DFT results

Calculations on La2 P3 Pt6 (space group I41/amd) with r2SCAN yield a plasma frequency ωp of 3.18 eV, a root-mean-square Fermi velocity of 3.79 ×10⁵ m/s, a resistivity–mean free path product (ρλ) of 20.0 ×10⁻¹⁶ Ω m², an ωp,min of 1.10 eV, a maximum Drude plasma frequency of 3.82 eV and a product of resistivity and electron mean free path along the most favourable axis of 14.0 ×10⁻¹⁶ Ω m².
With r2SCAN, we obtain for Pd1 Ru2 Y3 (space group P4/mmm) a plasma frequency ωp of 4.56 eV, a root-mean-square Fermi velocity of 6.38 ×10⁵ m/s, a resistivity–mean free path product (ρλ) of 16.2 ×10⁻¹⁶ Ω m², an ωp,min of 4.21 eV, a maximum Drude plasma frequency of 5.19 eV and a product of resistivity and electron mean free path along the most favourable axis of 13.8 ×10⁻¹⁶ Ω m².
Calculations on Ga1 Rh5 Sc4 (space group P4/mmm) with r2SCAN yield a plasma frequency ωp of 2.61 eV, a root-mean-square Fermi velocity of 4.20 ×10⁵ m/s, a resistivity–mean free path product (ρλ) of 33.9 ×10⁻¹⁶ Ω m², an ωp,min of 2.21 eV, a maximum Drude plasma frequency of 2.79 eV and a product of resistivity and electron mean free path along the most favourable axis of 30.1 ×10⁻¹⁶ Ω m².
Calculations on Ga3 Si1 Sr3 (space group C2/m) with r2SCAN yield a plasma frequency ωp of 2.52 eV, a root-mean-square Fermi velocity of 3.98 ×10⁵ m/s, a resistivity–mean free path product (ρλ) of 32.9 ×10⁻¹⁶ Ω m², an ωp,min of 1.16 eV, a maximum Drude plasma frequency of 3.90 eV and a product of resistivity and electron mean free path along the most favourable axis of 14.1 ×10⁻¹⁶ Ω m².